First-principles data

kalininite (ZnCr<sub>2</sub>S<sub>4</sub>); DFT (PBEsol) (remark: the highest polar mode's); zone-center TO phonon frequency 380 cm-1
rock salt PbSe in #225; PET-MAD, harmonic, on a structure that the potential relaxed and DFT didn't; zone-center TO phonon frequency 46.5 cm-1; vs lab value: zone-centre TO phonon = 44 cm⁻¹ (NaCl type, 77 K)